GGA-PBEsol gives a (112̄0)-oriented Pt₃Ti₅ surface in P6₃/mcm an E_surf of 2.23 J/m².